With r2SCAN with spin–orbit coupling, we obtain for electrons in SrHgO2 (space group R-3m) a maximum PF/τ at 300 K of 15 ×10¹⁰ W/(m K² s), a maximum PF/τ at 600 K of 42 ×10¹⁰ W/(m K² s) and a maximum PF/τ at 900 K of 64 ×10¹⁰ W/(m K² s).
With r2SCAN shifted to the HSE06 gap, we obtain for orthorhombic calcium zirconium fluoride (CaZrF₆) (space group Cmme) a direct-transition absorption onset at α = 1 × 10⁴ cm⁻¹ of 8.80 eV, a theoretical offset of the absorption onset above the band gap of 0.16 eV, a direct-transition absorption onset at α = 10 × 10⁴ cm⁻¹ of 8.98 eV, a direct-transition absorption coefficient α(589 nm) of 0.00 per μm and a photovoltaic efficiency limit of a 0.5 μm film from direct optical transitions of 0.0 %.
Calculations on trigonal ordered W₀.₅Mo₀.₅SeS (space group P3̄m1) (T = 600 K) with r2SCAN+rVV10 yield a phonon frequency below which 50% of the heat is carried for a grain size of 100 nm of 102 cm-1 and a phonon frequency below which 90% of the heat is carried for a grain size of 100 nm of 142 cm-1.
Calculations on Rb4NaLu3Ta2O12 (space group P21212) with r2SCANh yield a theoretical minimum vertical gap between the valence and conduction bands of 5.02 eV, a density ρ of 6.55 g/cc and a decomposition energy (negative if stable) of 37 meV/atom.
Calculations on the complex formed by the Al vacancy and Cl substituting for O in corundum (Al₂O₃) with HSE (remark: Cl_O–v_Al can rearrange into a lower defect) yield an E(+/0) - E_VBM of 1.31 eV, an E_CBM - E(+/0) of 6.79 eV, an E(0/−) - E_VBM of 1.71 eV, an E_CBM - E(0/−) of 6.40 eV, an E(−/2−) - E_VBM of 2.06 eV and an E_CBM - E(−/2−) of 6.04 eV.
Calculations on triclinic gold silicide (Au₅Si) (space group P1) with r²SCAN yield a maximum ρλ over the transport axes of 25.9 ×10⁻¹⁶ Ω m².
With GGA-PBEsol, we obtain for Rh substituting for Mg in Mg2SiO4 (space group Fd-3m) (1 in 8) a net magnetic moment of the simulation cell (spin only) of 1 μB and a largest on-site spin moment of 0.699 μB.
With r2SCAN+rVV10, we obtain for Fm-3m Cu(110) on P21/m ZrS3(001) a shortest film–substrate distance of 2.22 angstrom and an interface dipole (ID) of -0.694 eV.